First-principles data

formula & space group & theory & calculated offset of the absorption onset above the band gap [eV] & energy at which direct absorption first reaches 10 per micrometre [eV] & α_dir(589 nm) [per μm] & ideal PCE at 0.5 μm absorber thickness (direct transitions only) [%] \\
\hline
Rb2Mg3HgF12 & R-3m & r2SCAN shifted to the HSE06 gap & 0.01 & 1.84 & 9.4 & 28.5 \\
V4OF11 & C2 & r2SCAN+U shifted to the HSE06 gap & 0.23 & 2.59 & 0.00 & 15.7 \\
Sr2PH & P2_1/c & r2SCAN shifted to the HSE06 gap & 0.16 & 2.81 & 0.00 & 12.0 \\
MnK2P2S7 & P-1 & r2SCAN+rVV10 shifted to the HSE06 gap & 0.00 & 2.46 & 3.0 & 31.8 \\
CuCs3Cl5 & Ibam & r2SCAN+rVV10 shifted to the HSE06 gap & 0.05 & 3.57 & 0.00 & 12.7 \\
MgSnSb2 & I-42d & r2SCAN+rVV10 shifted to the HSE06 gap & 0.11 & 1.75 & 41 & 28.5 \\
UAg2KCl8 & P-1 & r2SCAN+U shifted to the HSE06 gap & 0.01 & 2.82 & 2.5 & 29.3 \\
AuTcP2O8 & P-1 & r2SCAN shifted to the HSE06 gap & 0.18 & 2.20 & 0.00 & 17.9 \\